DFT results

cesium palladium selenide (Cs<sub>2</sub>PdSe<sub>8</sub>) in I4<sub>1</sub>/acd | vdW-DF-cx | unit cell volume 2825 Å³ | number of formula units Z 8
CaZn2N2 in P-3m1 | r2SCAN meta-GGA | unit cell volume 61.25 Å³ | number of formula units Z 1 | volume per atom 12.25 Å³